Within r2SCAN meta-GGA, tetragonal DyBi2O4Cl [P4/mmm] is found to have an αe of 1.47, a conduction-band polaron binding energy of 71 meV, a polaronic electron mass of 0.38 m0, an αh of 2.92, a stabilisation energy of the hole polaron of 144 meV and a hole polaron effective mass of 2.1 m0. Within r2SCAN meta-GGA, tetragonal BiAl2S4 [P4/nnc] is found to have an αe of 2.68, a conduction-band polaron binding energy of 85 meV, an αh of 2.39, a stabilisation energy of the hole polaron of 75 meV, a hole polaron effective mass of 1.9 m0 and an effective LO phonon energy ħω_LO of 31 meV. Within r2SCAN meta-GGA, monoclinic Cu2Al2TeSe3 [C2] is found to have an αe of 0.212, a conduction-band polaron binding energy of 8.3 meV, a polaronic electron mass of 0.17 m0, an αh of 0.407, a stabilisation energy of the hole polaron of 16 meV and an effective LO phonon energy ħω_LO of 39 meV. Within r²SCAN+rVV10 and r²SCAN, BaTeS3 [Pna21] is found to have an αe of 1.16, a conduction-band polaron binding energy of 31 meV, a polaronic electron mass of 0.56 m0, an αh of 1.13, a stabilisation energy of the hole polaron of 30 meV and a hole polaron effective mass of 0.51 m0.